Computed values

r2SCAN predicts that cubic Ra<sub>2</sub>PdAmO<sub>6</sub> (Fm-3m, no. 225) has a net moment of 0.50 μB/atom.